Ti4CrAu3 [No. 123] / r2SCAN / calculated band gap 0.00 eV
LaCu2Al4Si [Pmm2] / r2SCAN / volume 17.7 Å³/atom